With r2SCAN+U+rVV10, we obtain for Ag2CuBr6 (P21/c) a formation energy relative to the convex hull of 19 meV per atom, a DOS at EF of 0.06 per eV per atom, a band value of the electronic specific heat coefficient of 1.35 mJ/(mol K²) and a calculated density of 5.27 g/cc.
Calculations on SnVMoS6 (P3m1) with PBEsol+DMFT yield a γ of 26.451 mJ/(mol K²).
Calculations on V2Pt3Pd (Cmmm) with PBEsol+DMFT yield a γ of 28.998 mJ/(mol K²).
Calculations on Pr2SnS5 (Pbam) with DFT-r2SCAN yield a S_vib(50 K) of 26.4 J/(mol K), a S_vib(100 K) of 83.2 J/(mol K), a S_vib(200 K) of 183.2 J/(mol K), a S_vib(298 K) of 254.4 J/(mol K), a S_vib(600 K) of 388.0 J/(mol K) and a S_vib(1000 K) of 488.8 J/(mol K).
With r2SCAN+rVV10, we obtain for BaAg3Sb2 (C2/m) a formation energy relative to the convex hull of 28 meV per atom, an E_coh of 3.35 eV atom⁻¹, a DOS at EF of 0.22 per eV per atom, a band value of the electronic specific heat coefficient of 3.06 mJ/(mol K²), a calculated density of 7.63 g/cc and a ΔEf with SOC of -0.458 eV atom⁻¹.
Calculations on Nb3Mn (Cmmm) with PBEsol+DMFT yield a γ of 15.584 mJ/(mol K²).
Calculations on Zr3Cu4Sn6 (I4/mmm) with DFT-r2SCAN yield a formation energy relative to the convex hull of 78 meV per atom, an E_coh of 4.24 eV atom⁻¹, a DOS at EF of 0.26 per eV per atom, a band value of the electronic specific heat coefficient of 8.1 mJ/(mol K²), a calculated density of 8.09 g/cc and a ΔEf with SOC of -0.228 eV atom⁻¹.
With PBEsol+DMFT, we obtain for dititanium monoxide (Ti2O) (P42/mnm) (in the Zr2O lattice) a γ of 9.411 mJ/(mol K²).
With PBEsol+DMFT, we obtain for IrRhGe4 (P4/mmm) a γ of 5.832 mJ/(mol K²).
Calculations on a-Hf–Zr–Ta–Al–O (17.2 at.% Hf, 7.9 at.% Zr, 5 at.% Ta, 3 at.% Al and 67 at.% O) with r2SCAN+rVV10 (remark: a learned potential made the glass) yield a vibrational entropy (300 K) of 2.33 k_B per atom and a zero-point energy of 70.0 meV per atom.
Calculations on Ni6PtSb (Fm-3m) with DFT-r2SCAN yield a formation energy relative to the convex hull of 44 meV per atom, an E_coh of 4.60 eV atom⁻¹, a DOS at EF of 0.80 per eV per atom, a band value of the electronic specific heat coefficient of 14.96 mJ/(mol K²), a calculated density of 11.31 g/cc and a ΔEf with SOC of -0.075 eV atom⁻¹.
With r2SCAN+rVV10, we obtain for KTcP (P4/nmm) a formation energy relative to the convex hull of 16 meV per atom, an E_coh of 4.17 eV atom⁻¹, a DOS at EF of 0.67 per eV per atom, a band value of the electronic specific heat coefficient of 4.74 mJ/(mol K²) and a calculated density of 3.46 g/cc.
Calculations on Zr4GaGe7 (I-4m2) with DFT-r2SCAN yield a formation energy relative to the convex hull of 0.0 meV per atom, an E_coh of 5.03 eV atom⁻¹, a DOS at EF of 0.23 per eV per atom, a band value of the electronic specific heat coefficient of 6.6 mJ/(mol K²) and a calculated density of 7.20 g/cc.
Calculations on CaScS2F (P4/nmm) with DFT-r2SCAN yield a S_vib(50 K) of 6.5 J/(mol K), a S_vib(100 K) of 32.5 J/(mol K), a S_vib(200 K) of 88.0 J/(mol K), a S_vib(298 K) of 130.5 J/(mol K), a S_vib(600 K) of 212.5 J/(mol K) and a S_vib(1000 K) of 275.0 J/(mol K).
Calculations on MoMnOsZn (F-43m) with PBEsol+DMFT yield a γ of 30.216 mJ/(mol K²).
Calculations on KNaV2O6 (C2/c) with DFT-r2SCAN yield an isochoric molar heat capacity at 50 K of 41 J/(mol K), an isochoric molar heat capacity at 100 K of 98 J/(mol K), an isochoric molar heat capacity at 200 K of 158 J/(mol K), an isochoric molar heat capacity at 298 K of 189 J/(mol K), an isochoric molar heat capacity at 600 K of 227 J/(mol K) and an isochoric molar heat capacity at 1000 K of 240 J/(mol K).
Calculations on Ti2V3Fe (R-3m) with DFT-r2SCAN yield a formation energy relative to the convex hull of 10 meV per atom, an E_coh of 4.75 eV atom⁻¹, a DOS at EF of 0.68 per eV per atom, a band value of the electronic specific heat coefficient of 9.66 mJ/(mol K²) and a calculated density of 6.00 g/cc.
With a learned potential, harmonic, on a structure that the potential relaxed and DFT didn't, we obtain for Zn3BeS4 (I-42m) an upper-to-lower edge frequency ratio of the lowest phonon band gap (machine-learning potential, 1 if no gap) of 1.24, a vibrational zero-point energy calculated with a machine learning force field of 49.1 meV per atom and a vibrational contribution to the entropy at T = 298 K (ML potential) of 201.6 J/(mol K).
Calculations on TaFeGe (P63mc) with PBEsol+DMFT yield a γ of 16.632 mJ/(mol K²).
Calculations on ScTiCu4ZnAl (P4/mmm) with DFT-r2SCAN yield a formation energy relative to the convex hull of 2 meV per atom, an E_coh of 3.99 eV atom⁻¹, a DOS at EF of 0.42 per eV per atom, a band value of the electronic specific heat coefficient of 7.84 mJ/(mol K²) and a calculated density of 6.60 g/cc.
With DFT-r2SCAN, we obtain for rhombohedral perovskite praseodymium orthoaluminate (PrAlO3) a S_vib(50 K) of 4.5 J/(mol K), a S_vib(100 K) of 19.5 J/(mol K), a S_vib(200 K) of 54.5 J/(mol K), a S_vib(298 K) of 87.0 J/(mol K), a S_vib(600 K) of 160.5 J/(mol K) and a S_vib(1000 K) of 221.0 J/(mol K).
Calculations on ScCu4In (F-43m) with DFT-r2SCAN yield a formation energy relative to the convex hull of 0.0 meV per atom, an E_coh of 3.97 eV atom⁻¹, a DOS at EF of 0.07 per eV per atom, a band value of the electronic specific heat coefficient of 0.96 mJ/(mol K²) and a calculated density of 7.97 g/cc.
Calculations on ZrPdAg (I4mm) with PBEsol+DMFT yield a γ of 3.342 mJ/(mol K²).
With DFT-r2SCAN, we obtain for EuYNi2Ge4 (Amm2) a formation energy relative to the convex hull of 0.0 meV per atom, an E_coh of 4.59 eV atom⁻¹, a DOS at EF of 0.53 per eV per atom, a band value of the electronic specific heat coefficient of 9.92 mJ/(mol K²) and a calculated density of 7.42 g/cc.
Calculations on LuCu4Al (Cmmm) with DFT-r2SCAN yield a formation energy relative to the convex hull of 0.0 meV per atom, an E_coh of 4.23 eV atom⁻¹, a DOS at EF of 0.45 per eV per atom, a band value of the electronic specific heat coefficient of 6.36 mJ/(mol K²) and a calculated density of 8.63 g/cc.
Calculations on ilmenite magnesium metastannate (MgSnO3) with DFT-PBEsol yield a mean linear expansion coefficient α at 300 K of 7.632 10⁻⁶/K, a Grüneisen parameter at 300 K of 1.242, a constant-pressure heat capacity at 300 K of 95.40 J/(mol K) and a S_298.15 of 83.55 J/(mol K).
Calculations on chromium titanium aluminium carbide (TiCr2AlC2) (P63/mmc) with PBEsol+DMFT yield a γ of 17.100 mJ/(mol K²).
With PBEsol+DMFT, we obtain for the Sc2NiAs (0 1 0) surface (Amm2) (3.7 Å thin film) a γ of 14.196 mJ/(mol K²).
With r2SCAN+rVV10, we obtain for amorphous As11Ge11Se78 (remark: a learned potential made the glass) a vibrational entropy (300 K) of 5.09 k_B per atom and a zero-point energy of 26.5 meV per atom.
With PBEsol+DMFT, we obtain for the La3Co2Ga3 (0 1 0) surface (C2/m) (4.4 Å thin film) a γ of 15.064 mJ/(mol K²).
Calculations on Mo2RuNiSi2 (P-4m2) with PBEsol+DMFT yield a γ of 21.630 mJ/(mol K²).
Calculations on Mn3InC (Pm-3m) with DFT-r2SCAN yield a formation energy relative to the convex hull of 0.0 meV per atom, an E_coh of 4.05 eV atom⁻¹, a DOS at EF of 0.47 per eV per atom, a band value of the electronic specific heat coefficient of 5.50 mJ/(mol K²) and a calculated density of 7.10 g/cc.